Y2RhAl3 in R-3m, no. 166 was studied in r2SCAN, where its principal component of the electric field gradient at the yttrium site equals 3.63 ×10²¹ V/m², its η of the EFG at Y equals 0.00, its principal component of the electric field gradient at the rhodium site equals 2.47 ×10²¹ V/m², its η of the EFG at Rh equals 0.00, its principal component of the electric field gradient at the aluminum site equals -1.28 ×10²¹ V/m² and its η of the EFG at Al equals 0.90.

Within r2SCAN, La3Rh4Ge4 in Immm, no. 71 is found to have a 5d-projected electron count per La site in the occupied bands of 2.0, a La 5d-band center vs. EF (occupied states) of -2.57 eV, a 4f-projected electron count per La site in the occupied bands of 0.2, a La 4f-band center vs. EF (occupied states) of -1.73 eV, a 4d-projected electron count per Rh site in the occupied bands of 8.4 and a Rh 4d-band center vs. EF (occupied states) of -2.61 eV.

K3ScS3 in C2/m, no. 12 was studied in r2SCAN+rVV10, where its hull distance equals 28 meV per atom, its cohesive energy (E_coh) equals 4.01 eV per atom and its density equals 2.02 g/cc.

Within r2SCAN, the chalcopyrite CuBSe2 (110) surface (Se termination above CuB) is found to have a computed surface gap of 1.09 eV.

Within r2SCAN, La2MgZn3Ga4 in P-4m2 is found to have an incompressibility of 72 GPa.

Within r2SCAN, a self-trapped hole (STH) in CuSi2P3 in Cc, no. 9 (remark: no self-trapped carrier was found) is found to have an EST of 0.00 eV.

Within r2SCAN+rVV10, BiSc2AlTe5 in Pm is found to have a density of 5.69 g/cc, an energy relative to the most stable decomposition products of 33 meV per atom, a cohesive energy (E_coh) of 3.98 eV per atom and a total DOS at the Fermi energy of 0.08 per eV per atom.

Pa-3 PtP2 (100)/P-3m1 CaZn2As2 (10-11) was studied in r2SCAN+rVV10, where its ideal work of separation (W_sep) equals 0.94 J/m², its shortest nearest-neighbour distance across the interface equals 2.34 angstrom and its interfacial dipole energy equals 1.68 eV.